First-principles data

Cu$_7$Ag [Fm-3m, #225] by PBEsol -> volume of the conventional unit cell 386.0 Å³, number of atoms in the cell 32
Mg$_4$ZnS$_5$ [I4/m, #87] by HSE06 -> volume of the conventional unit cell 344.9 Å³, number of formula units Z 2
InAuO [Cmme, #67] by PBE -> volume of the conventional unit cell 258.9 Å³, number of atoms in the cell 12
rock-salt BaO [Fm-3m] by LDA -> volume of the conventional unit cell 162.6 Å³, number of formula units Z 4, volume per atom 20.32 Å³
NaSbTe$_2$ [R-3m, #166] by r2SCAN+rVV10 -> volume of the conventional unit cell (hexagonal axes, Z = 3) 372.0 Å³
Al$_4$P$_2$AsSb [I-4, #82] by PET-OMat-S (machine-learned potential) -> volume of the conventional unit cell 377.0 Å³, number of formula units Z 2
In$_6$BAs$_7$ [R3m, #160] by PBEsol -> volume of the conventional unit cell (hexagonal axes) 1101 Å³, number of formula units Z 3
Sc$_6$NiAl$_2$ [P-62m, #189] by r2SCAN -> volume of the conventional unit cell (9 atoms) 189.1 Å³
CdSnBiSb [I212121] by PBEsol -> volume of the conventional unit cell 572.2 Å³, number of atoms in the cell 16
Y3Al2S6 [C2/m] by r2SCAN -> volume of the conventional unit cell 449.3 Å³, number of formula units Z 2
ScAgAu$_3$ [Cm, #8] by r2SCAN -> volume of the conventional unit cell (Z = 2) 177.1 Å³, volume per atom 17.71 Å³
Mg4Ag6InHg [P2/m] by HSE06 -> volume of the conventional unit cell 224.4 Å³, number of formula units Z 1
Zr$_6$RuInSi [P-6, #174] by BLYP -> volume of the conventional unit cell (Z = 1) 196.8 Å³
V2O5 [C2/m] by r2SCAN -> volume of the conventional unit cell 373.8 Å³, number of formula units Z 4, volume per atom 13.35 Å³
lithium bismuthate (LiBiO$_3$) [R-3c, #167] by SevenNet-0 (machine-learned potential) -> volume of the conventional unit cell (hexagonal axes) 380.6 Å³, number of formula units Z 6
MgSn$_3$O$_4$ [Cm, #8] by rev-vdW-DF2 -> volume of the conventional unit cell 254.3 Å³, number of formula units Z 2
KAlS$_2$ [R-3m, #166] by SOGGA -> volume of the conventional unit cell (hexagonal axes, Z = 3) 239.5 Å³
cadmium aluminate (CdAl$_2$O$_4$) [Cmcm, #63] by PBEsol -> volume of the conventional unit cell 266.6 Å³, number of formula units Z 4
Sr$_2$Be(CN)$_2$ [I4/mmm, #139] by r2SCAN -> volume of the conventional unit cell (14 atoms) 229.5 Å³
MgNbRuAl [F-43m, #216] by PBEsol -> volume of the conventional unit cell (16 atoms) 244.6 Å³
ordered Zn$_{0.75}$Hg$_{0.25}$S [P-43m, #215] by PBEsol -> volume of the conventional unit cell 164.6 Å³, number of atoms in the cell 8
SrSn$_2$ [Pnma, #62] by PBEsol -> volume of the conventional unit cell (24 atoms) 738.1 Å³
LiScTi$_2$N$_4$ [C2/m, #12] by HSE06 -> volume of the conventional unit cell (96 atoms) 941.8 Å³, volume per atom 9.810 Å³
Sr$_2$PtZn [P4/mmm, #123] by rSCAN -> volume of the conventional unit cell 107.3 Å³, number of formula units Z 1, volume per atom 26.83 Å³